Computed values

| Compound | Symmetry | System | Theory | Remark | Result |
|---|---|---|---|---|---|
| amorphous Ga18.3In10.7Sn9.2O61.8 | - | - | r2SCAN+rVV10 | a learned potential made the glass; this method failed its lab check; its conductivities tend to be low | Allen-Feldman thermal conductivity (100 K) 0.460 W/(m K); Allen-Feldman thermal conductivity (150 K) 0.611 W/(m K); Allen-Feldman thermal conductivity (200 K) 0.715 W/(m K); Allen-Feldman thermal conductivity (250 K) 0.789 W/(m K); Allen-Feldman thermal conductivity (400 K) 0.904 W/(m K); Allen-Feldman thermal conductivity (500 K) 0.938 W/(m K) |
| Cd4Te3S | Pmm2 | Te on S's site, in the growth that favours it most | r2SCAN+rVV10 with HSE06 band edges | Its formation energy is below zero at every Fermi level, so either the crystal takes up this defect in bulk, or a competing phase that would limit it isn't listed | formation energy with Fermi level at valence band top (charge 0) -0.13 eV |